Computed values

compound; space group; system; theory; volume per atom [Å³/atom]
Cd5Hg2S6Se; Imm2, No. 44; -; HSE06 hybrid DFT; 26.1
MgCd5S6; Cm, No. 8; -2.4% (010) biaxial strain; DFT (PBEsol); 23.8
Pd3In7; Im-3m, No. 229; -; r2SCAN meta-GGA; 21.5
Cd3MgSSe3; Pm; -; HSE06 hybrid DFT; 27.4
ScIn; Pm-3m; -; r2SCAN meta-GGA; 22.3
CaNd3Sc4Te8; P2/m, No. 10; NSP calculation; r2SCAN meta-GGA; 28.7
Y2AuIn; P4/mmm, No. 123; -; r2SCAN+rVV10+SOC; 24.4
C12H6Te6; C2/c; -; r2SCAN+D3(BJ)-ATM+SOC; 18.0
LaCuTe2; P21/c, No. 14; -; r2SCAN+rVV10; 27.7
Ba2Zn4InGe3; P-4m2, No. 115; -; r2SCAN meta-GGA; 22.4
CsYMgS3; Cmcm, No. 63; -; r2SCAN+rVV10; 27.9
AlPoCl; Pnnm, No. 58; -; r2SCAN+rVV10; 30.8
YCuPdIn; F-43m; -; HSE06 hybrid DFT; 19.0
Au2SnSTe2; P3m1, No. 156; -; rev-vdW-DF2; 24.6
Ca5Ag2In; I4/mcm, No. 140; -; r2SCAN meta-GGA; 30.4
CdSbI; P21/m, No. 11; -; DFT-LDA; 35.8